1. monoclinic Tl2UI4Br2 (C2/m, monoclinic): r²SCAN+U shifted to the HSE06 gap calculated absorption threshold measured from the band-gap energy 0.16 eV, direct absorption onset at α = 10 μm⁻¹ 4.19 eV, direct absorption coefficient at 589 nm 0.00 per μm, ideal solar conversion efficiency of a 0.5 micron thick PV cell without phonon-assisted absorption 7.1 %
2. trigonal TaMoSSe3 (P3m1, trigonal): HSE06+D3(BJ) mean density of states in a window of roughly ±0.2 eV centred on EF 0.350 states/eV per atom, GH 42.59 GPa, VRH Young's modulus 105.1 GPa, C11 206.4 GPa, C12 56.19 GPa, C13 12.93 GPa